Simulation summary

RbPbYCl6 (P-31c) by r²SCAN+rVV10 => energy above hull (E_hull) 49 meV per atom, atomization energy per atom 3.99 eV atom⁻¹, D_calc 3.26 g/cm3, formation energy with SOC -2.156 eV atom⁻¹